Computed values

1. BaPtAuIn in R3m: r²SCAN zz component of the Ba electric-field-gradient tensor in its principal axis system -11.1 ×10²¹ V/m², barium electric field gradient (EFG) asymmetry parameter 0.00, modulus of the barium nuclear quadrupole coupling e²Qq/h 63.3 MHz, position of the highest-frequency peak in the barium NQR spectrum 31.7 MHz, zz component of the In electric-field-gradient tensor in its principal axis system 19.9 ×10²¹ V/m², indium electric field gradient (EFG) asymmetry parameter 0.00